Calculated properties

crystal  space group  case  theory  result
CuNiLaNaAs2  P3m1  1 + 1 superlattice  hybrid DFT (HSE06)  bulk modulus 54 GPa
TaNbMo2  Pm  -  DFT (r2SCAN)  density 11.59 g/cm³; mean distance to the nearest neighbour 2.742 Å; lattice constant a 2.844 Å; lattice constant b 4.520 Å; lattice constant c 5.283 Å; β of the conventional cell 100.9 °
CuZn (110) coating on 4H-type SiC (11−20)  -  -  r²SCAN+rVV10 with HSE06 band edges  electron barrier 1.66 eV
ThCs2Cl6  Fm-3m  K replacing Cs, 1 in 8  MN12-SX  calculated widest gap near the Fermi level 6.138 eV; calculated gap between filled and empty levels 6.138 eV